Simulation summary

compound  functional  remark  result
K₂Pt(111)/MgPSe₃(0001) heterojunction  r²SCAN+rVV10 with HSE06 band edges  -  valence offset (film less substrate) 2.34 eV; conduction offset (film less substrate) 1.16 eV
InGaAs₂(100) [zincblende (110)]/Ba₂NF(10-14) heterojunction  r²SCAN+rVV10 with HSE06 band edges  -  valence offset (film less substrate) 0.456 eV; conduction offset (film less substrate) -0.824 eV
MgTe(11-20)/BaO(100) heterojunction  r²SCAN+rVV10 with HSE06 band edges  -  valence offset (film less substrate) 0.508 eV; conduction offset (film less substrate) 0.395 eV
Na₃P(0001)/hexagonal MoTe₂(0001) heterojunction  r²SCAN+rVV10 with HSE06 band edges  -  valence offset (film less substrate) 0.778 eV; conduction offset (film less substrate) 0.727 eV
NiBr₂(0001)/Mg₂Si(110) heterojunction  r²SCAN+rVV10 with HSE06 band edges  -  valence offset (film less substrate) -2.16 eV; conduction offset (film less substrate) 0.58 eV
K₂PtCl₄(100)/Ag₂BaSnS₄(010) heterojunction  r²SCAN+rVV10 with HSE06 band edges  -  valence offset (film less substrate) 0.01 eV; conduction offset (film less substrate) 1.76 eV
F-43m BP(110) on F-43m CdTe(110)  r²SCAN+rVV10 with HSE06 band edges  -  valence offset (film less substrate) 0.13 eV; conduction offset (film less substrate) 0.79 eV
P3221 SiO2(01-11) on Immm K2PtS2(001)  r²SCAN+rVV10 with HSE06 band edges  -  valence offset (film less substrate) -5.13 eV; conduction offset (film less substrate) 0.328 eV
F-43m InP(111)A on Fm-3m Li2O(111), fit 2  r²SCAN+rVV10 with HSE06 band edges  -  valence offset (film less substrate) 2.12 eV; conduction offset (film less substrate) -3.16 eV
Bi₂MoO₆(120)/trigonal SiO₂(10-10) heterojunction  r²SCAN+rVV10 with HSE06 band edges  -  valence offset (film less substrate) 1.03 eV; conduction offset (film less substrate) -3.79 eV
Mg₂SiO₄(100)/MoSe₂(0001) heterojunction  r²SCAN+rVV10 with HSE06 band edges  -  valence offset (film less substrate) -1.06 eV; conduction offset (film less substrate) 4.32 eV
SiC₂N₄(100)/TlErS₂(0001) heterojunction  r²SCAN+rVV10 with HSE06 band edges  4f levels left out  valence offset (film less substrate) -2.49 eV; conduction offset (film less substrate) 1.26 eV
CaF₂(110)/LaTaO₄(001) heterojunction, lattice match 2  r²SCAN+rVV10 with HSE06 band edges  -  valence offset (film less substrate) -2.76 eV; conduction offset (film less substrate) 1.73 eV
CuGaS₂(110)/Sr₂SnS₄(010) heterojunction, lattice match 2  r²SCAN+rVV10 with HSE06 band edges  -  valence offset (film less substrate) 1.04 eV; conduction offset (film less substrate) -0.366 eV
I4mm BaSrTi2O6(100) [perovskite (110)] on Cmc21 Bi2SiO5(110)  r²SCAN+rVV10 with HSE06 band edges  -  valence offset (film less substrate) -0.620 eV
RuAl₂(101)/TiO₂(101) (I4₁/amd) heterojunction  r²SCAN+rVV10 with HSE06 band edges  -  valence offset (film less substrate) 3.42 eV; conduction offset (film less substrate) 0.42 eV